{"compound": "alpha-calcium borohydride", "space_group": "No. 70", "method": "HSE", "unit cell volume (Z = 8) [Å³]": 852.7, "volume per atom [Å³]": 9.690}
{"compound": "LaGaBi2", "space_group": "No. 191", "method": "r2SCAN+rVV10", "unit cell volume (24 atoms) [Å³]": 702.5}
{"compound": "As2Te5", "space_group": "No. 12", "method": "r2SCAN+D3(BJ)", "unit cell volume (14 atoms) [Å³]": 443.2, "volume per atom [Å³]": 31.66}
{"compound": "cubic trivanadium silicide", "method": "GGA-PBEsol", "unit cell volume [Å³]": 100.4, "number of formula units Z": 2}
{"compound": "CsSc5S8", "space_group": "No. 12", "method": "r²SCAN", "unit cell volume (28 atoms) [Å³]": 649.2}
{"compound": "Ca3IrO6", "space_group": "No. 225", "method": "r²SCAN", "unit cell volume [Å³]": 540.9, "number of formula units Z": 4}
{"compound": "Au2MgGeS4", "space_group": "I-42m", "method": "GGA-PBEsol", "unit cell volume [Å³]": 345.0, "number of atoms in the cell": 16}
{"compound": "SrCd2Ga2", "space_group": "No. 139", "method": "r²SCAN", "unit cell volume [Å³]": 233.9, "number of formula units Z": 2}
{"compound": "Pd2Nb5W2N6", "space_group": "No. 160", "method": "r2SCAN+rVV10", "unit cell volume (hexagonal axes, Z = 3) [Å³]": 522.4, "volume per atom [Å³]": 11.61}
{"compound": "IrNi2Sn", "space_group": "No. 123", "method": "PET-OMat-S (machine-learned potential)", "unit cell volume [Å³]": 55.97, "number of atoms in the cell": 4, "volume per atom [Å³]": 13.99}
{"compound": "CdZn2S2Te", "space_group": "No. 156", "method": "GGA-PBEsol", "unit cell volume (Z = 2) [Å³]": 285.4}
{"compound": "Cd4Se3S", "space_group": "No. 215", "method": "GGA-PBEsol", "unit cell volume [Å³]": 218.7, "number of formula units Z": 1}
{"compound": "Y7In3C2", "space_group": "No. 65", "method": "r²SCAN", "unit cell volume (Z = 2) [Å³]": 582.5, "volume per atom [Å³]": 24.27}
{"compound": "ScP2", "space_group": "P6/mmm", "method": "MACE-MPA-0 (machine-learned potential)", "unit cell volume (Z = 1) [Å³]": 49.98}
{"compound": "Y2Co3RuP4", "space_group": "No. 21", "method": "HSE", "unit cell volume [Å³]": 282.2, "number of atoms in the cell": 20}
{"compound": "double perovskite Cs2CuBiCl6", "space_group": "Fm-3m", "method": "WC", "unit cell volume (40 atoms) [Å³]": 1114}
{"compound": "Zr6VTe2", "space_group": "No. 189", "method": "r²SCAN", "unit cell volume [Å³]": 196.6, "number of atoms in the cell": 9}
{"compound": "Ca6Ge2NS", "space_group": "No. 14", "method": "r2SCAN+rVV10", "unit cell volume [Å³]": 493.6, "number of formula units Z": 2, "volume per atom [Å³]": 24.68}
{"compound": "GaAlAs2", "space_group": "No. 156", "method": "GGA-PBEsol", "unit cell volume [Å³]": 91.02, "number of formula units Z": 1}
{"compound": "Cd2AsI", "space_group": "P3m1", "method": "DFT-LDA", "unit cell volume (Z = 1) [Å³]": 124.3, "volume per atom [Å³]": 31.09}
{"compound": "NdNb3O9", "space_group": "No. 33", "method": "r²SCAN", "unit cell volume [Å³]": 624.5, "number of formula units Z": 4, "volume per atom [Å³]": 12.01}
{"compound": "RuTeSe", "space_group": "No. 198", "method": "r²SCAN", "unit cell volume [Å³]": 240.0, "number of formula units Z": 4, "volume per atom [Å³]": 20.00}
{"compound": "Ga4SiC4", "space_group": "No. 186", "method": "r²SCAN", "unit cell volume [Å³]": 214.0, "number of formula units Z": 2, "volume per atom [Å³]": 11.89}
{"compound": "χ-WCo3", "method": "PET-OMat-S (machine-learned potential)", "unit cell volume (Z = 2) [Å³]": 92.18, "volume per atom [Å³]": 11.52}
{"compound": "Sr2Pd3ZnGa4", "space_group": "No. 115", "method": "PET-OMat-S (machine-learned potential)", "unit cell volume (10 atoms) [Å³]": 207.0}
{"compound": "Sr3CaRh", "space_group": "No. 20", "method": "r2SCAN+rVV10", "unit cell volume [Å³]": 827.6, "number of formula units Z": 4, "volume per atom [Å³]": 41.38}
{"compound": "Co2MnAl", "space_group": "No. 225", "method": "r²SCAN", "unit cell volume (Z = 4) [Å³]": 181.4, "volume per atom [Å³]": 11.34}
{"compound": "Gd17BiO27", "space_group": "No. 143", "method": "r²SCAN", "unit cell volume (Z = 1) [Å³]": 693.5}
{"compound": "Ag2PtZrO5", "space_group": "No. 14", "method": "r²SCAN", "unit cell volume (Z = 4) [Å³]": 455.0}
{"compound": "GaFeN8", "space_group": "No. 2", "method": "SevenNet-l3i5 (machine-learned potential)", "unit cell volume [Å³]": 76.30, "number of formula units Z": 1}
{"compound": "Cd2SeS", "space_group": "No. 115", "method": "Stillinger-Weber (force field)", "unit cell volume [Å³]": 104.9, "number of formula units Z": 1}
{"compound": "Ba2TaMoO6", "space_group": "No. 123", "method": "r²SCAN", "unit cell volume [Å³]": 273.2, "number of atoms in the cell": 20}